La₂AgGaS₅ [#36] by r2SCAN meta-GGA → formation energy -1.64 eV/atom
Mg₂Rh₃Zn [#65] by r2SCAN meta-GGA → absorption of a small sphere in water (400 to 700 nm) 24 μm²/μm³, absorption of a small sphere in water (700 to 1350 nm) 5.3 μm²/μm³
InMoO₃ [#155] by r2SCAN+U → calculated band gap 1.84 eV
RbTl₂BSe₃ [#11] by r2SCAN+rVV10 → field gradient Vzz (B) 2.11 ×10²¹ V/m², field gradient's asymmetry (B) 0.10, quadrupole coupling size (B) 2.07 MHz, highest NQR line (B) 1.04 MHz
Co₂PdFe₄ [#107] by r2SCAN meta-GGA → density of states within about 0.2 eV of the Fermi level 0.481 states/eV per atom, spin polarisation near the Fermi level -52.48 %, largest spin moment on one atom 3.010 μB
Sc₄P₂Se₃ [#12] by DFT-LDA → calculated band gap 0.38 eV
Cs₃B₆H₁₂Se₄Br [#186], Br-site vacancy by r2SCAN with HSE06 band edges → transition level above valence band (+1/0) 4.18 eV, transition level below conduction band (+1/0) 1.44 eV
YTe₂Se [#63] by r2SCAN+rVV10 → permittivity at 633 nm (ε1) -4.5, permittivity at 633 nm (ε2) 2.3
film of 1T'-MoTe₂(001) on tetragonal Na₂HgO₂(001) by r2SCAN+rVV10 → shortest distance across 3.13 Å, interface dipole 1.07 eV
Zn₇GaAl₄ [#164] by r2SCAN meta-GGA → colour CIELAB (L*) 93, colour CIELAB (a*) 1, colour CIELAB (b*) -2, colour CIELAB (C*) 2
Mg₆SSe₄Te [#156] by MACE-MPA-0 (machine-learned potential) → elastic constant C44 15.33 GPa, Poisson's ratio (Hill average) 0.341, longitudinal speed of sound in a polycrystal 4.655 km/s, transverse speed of sound in a polycrystal 2.286 km/s, elastic Debye temperature 252.9 K
Li₄YPu₃S₈ [#166] by r2SCAN meta-GGA → mean electron effective mass 6.00 m_e
Ca₂Pt₃AlSi₄ [#21], Ir atom occupying a Pt lattice site (4-fold site), 1 in every 9 substituted by HSE03 → density of states within about 0.4 eV of the Fermi level 0.327 states/eV per atom
CoPt2Ni9 [P4/mmm], -1.6% uniaxial strain along [100] by r2SCAN meta-GGA → lattice constant c 10.70 Å, density 11.82 g/cm³, mean distance to the nearest neighbour 2.482 Å, shortest distance from Pt to its first shell of neighbours 2.533 Å, longest distance from Pt to its first shell of neighbours 2.588 Å, mean transverse strain 0.613 %
Y2PtPdP2 [P-6m2] by WC → density of states within about 0.2 eV of the Fermi level 0.389 states/eV per atom
KNaCdO₂ [#12], fixed RbNaCdO₂ cell by DFT-LDA → calculated smallest direct gap 1.062 eV
ordered Mg₀.₅Zn₀.₅Se [#31], Se-on-Zn antisite defect by r2SCAN+rVV10 with HSE06 band edges → transition level above valence band (-1/-2) 2.34 eV, transition level below conduction band (-1/-2) 0.64 eV
Sr4SCl6 [P42/nmc] by r2SCAN+rVV10 → electron density of states mass 0.43 m_e, effective density of conduction states at 300 K 7.1e+18 per cm³, distance to the next conduction band 0.59 eV, hole mass 36 m_e, hole density of states mass 22 m_e, effective density of valence states at 300 K 2.6e+21 per cm³
K3Pm2BiSe6 [C2/m] by r2SCAN+rVV10 shifted to the HSE06 gap (remark: 4f levels left out) → onset of direct absorption at 1 per μm 3.42 eV, calculated onset above band gap 0.27 eV, onset of direct absorption at 10 per μm 3.53 eV, direct absorption at 589 nm 0.00 per μm, efficiency of an ideal solar cell 0.5 μm thick by direct absorption 1.4 %
V₂PdAuS₄ [#164] by MN15-L → density of states within about 0.4 eV of the Fermi level 0.335 states/eV per atom
La₅Sb₂Te₂ [#139] by r2SCAN+rVV10 → volume 33.7 Å³/atom
film of cubic GaP(110) on ilmenite-type CaSnO₃(011̄2) by r2SCAN+rVV10 → work of separation 1.23 J/m², shortest distance across 1.91 Å, interface dipole 1.76 eV
Ce6BO6N3 [P21] by HSE06 hybrid DFT → calculated least direct gap 0.59 eV
ordered Sr₀.₅Ca₀.₅AlSiN₃ [#1] by r2SCAN meta-GGA → rms displacement at 298 K (Al, a) 0.057 Å, rms displacement at 298 K (Al, b) 0.059 Å, rms displacement at 298 K (Al, c) 0.057 Å, rms displacement at 298 K (Si, a) 0.052 Å, rms displacement at 298 K (Si, b) 0.053 Å, rms displacement at 298 K (Si, c) 0.055 Å